First-principles data

NbS2 (R3m)
functional: r2SCAN+rVV10
logarithmic volume derivative of the magnetic moment: 1.41
bulk modulus: 38.5 GPa
observed: NbS2 (phase not stated): bulk modulus = 57 GPa

Ti3Ni (Pm-3n)
functional: DFT-r2SCAN
logarithmic volume derivative of the magnetic moment: 1.93
bulk modulus: 139 GPa

FeZn4 (I4/m)
functional: DFT-r2SCAN
logarithmic volume derivative of the magnetic moment: 0.81
bulk modulus: 109 GPa

TlMnCl3 (Pnma)
functional: r2SCAN+U+rVV10
logarithmic volume derivative of the magnetic moment: 0.01
bulk modulus: 30.3 GPa

Mn2Al3 (P4132)
functional: DFT-r2SCAN
logarithmic volume derivative of the magnetic moment: 2.04
bulk modulus: 83.9 GPa

Sc4NiAl (F-43m)
functional: DFT-r2SCAN
logarithmic volume derivative of the magnetic moment: 1.71
bulk modulus: 79.6 GPa

Y6RhS4 (Cmcm)
functional: DFT-r2SCAN
logarithmic volume derivative of the magnetic moment: 1.09
bulk modulus: 85.2 GPa

CoZnSn (Cmcm)
functional: DFT-r2SCAN
logarithmic volume derivative of the magnetic moment: 3.31
bulk modulus: 110 GPa